DFT results

## AgPd (C2/m, No. 12)
r²SCAN results
Re ε_r at 633 nm wavelength: -7.1
optical dielectric constant (imaginary part, 633 nm): 17

## Sn3Te2S2 (C2/m, No. 12)
r2SCAN+rVV10 results
V/N: 28.7 Å³/atom

## Ir7V (P-6m2, No. 187)
SevenNet-l3i5 (machine-learned potential) results
G_Hill: 113.9 GPa
VRH Young's modulus: 304.8 GPa
single-crystal elastic constant C11: 481.7 GPa
single-crystal elastic constant C12: 239.3 GPa
single-crystal elastic constant C13: 219.1 GPa
single-crystal elastic constant C33: 498.3 GPa

## MgFeO4B (Pnma, No. 62)
HSE results
largest unsigned sphere-projected magnetic moment among iron sites: 4.02 μ_B
largest unsigned sphere-projected magnetic moment among oxygen sites: 0.11 μ_B

## HfNa8Sb4 (Fd-3m, No. 227), at a temperature of 300 K
r2SCAN+rVV10 results
50% quantile of the κ_L-weighted phonon frequency distribution for a 100 nm grain size: 29 cm-1
90% quantile of the κ_L-weighted phonon frequency distribution for a 100 nm grain size: 85 cm-1

## AlYO3 perovskite, aluminum vacancy defect (Vac_Al)
r2SCAN with HSE06 band edges results
trap level E_t − E_v (-3/-2): 1.84 eV
trap depth E_c − E_t (-3/-2): 5.52 eV

## L12 Pt3Sc (Pm-3m, No. 221)
PBEsol + spin-orbit coupling results
energy below which phonons contribute half of the electrical resistivity at 77 K: 13 meV

## BiCoTlCl6 (P312, No. 149), (11-20) face, 10.0 Å thick layer
PBEsol+DMFT results
largest persistent d-electron local moment in the paramagnet: 2.940 μ_B
maximum instantaneous local moment of a d shell: 2.952 μ_B

## melt-quenched amorphous Si0.93H0.07 (mass density 2.303 g cm⁻³)
r2SCAN+rVV10 results
remark: a learned potential made the glass
modulus of elasticity: 111.465 GPa
average bond length d_avg: 2.351 angstrom
formation energy relative to the pure elements: 0.255 eV/atom
pressure (−Tr(σ)/3): 1.191 GPa

## ScSe2 (C2/m, No. 12), (001) face, 20.9 Å thick layer
HISS results
E_vac − E_VBM: 5.84 eV

## amorphous Ta2O5, Si on O's site, mean over sites
HSE results
remark: this method failed its lab check; a learned potential made the glass
trap level E_t − E_v (-2/-1): 4.34 eV
trap depth E_c − E_t (-2/-1): 0.54 eV
trap level E_t − E_v (0/+2): 3.96 eV
trap depth E_c − E_t (0/+2): 0.92 eV
trap level E_t − E_v (-2/0): 4.40 eV
trap depth E_c − E_t (-2/0): 0.49 eV

## LuFrO2 (R-3m, No. 166)
r2SCAN+rVV10 results
V/N: 18.2 Å³/atom

## NdSrCsBr6 (P-31c, No. 163)
HSE results
remark: 4f levels left out
calculated VBM–CBM gap: 5.69 eV

## ordered Rb0.5Cs0.25K0.25AgS (C2/m, No. 12), +1% (100) biaxial strain
GGA-PBEsol results
minimum optical phonon frequency ω_min at the Γ point (imaginary modes negative): 45.71 cm-1

## TaN(10-10) (P-6m2)/hexagonal MoTe2(0001) junction
r2SCAN+rVV10 results
shortest distance across the interface: 3.35 angstrom
potential step due to the interface dipole: 0.50 eV

## Fe2CoB2 (Immm)
r²SCAN results
magnetization M: 1.09 Bohr magnetons per atom